Formula; Symmetry; Theory; Remark; Net magnetic moment per formula unit [μB]
Y₃Zr₅N₈; R3̄m, no. 166; r2SCAN; -; 0.00
CaAsO2I; Cmcm; r2SCAN; -; 0.00
TiMoCo₄; F4̄3m, no. 216; LDA (VWN); -; 0.00
Co₂Ni₃Pd₃; P2/m, no. 10; LDA; another spin order may be lower; 6.36
CeRuAsO; P4/nmm; r2SCAN; -; 0.81
La₁₈Mn₈AlSb₃₆; C2, no. 5; r2SCAN; the magnetic order is undecided; 8.61
NiO₂ (nickel(IV) oxide); Fd3̄m, no. 227; r2SCANh; -; 0.00
Cu₂Ag₃Al; P6̄2m, no. 189; r2SCAN; -; 0.00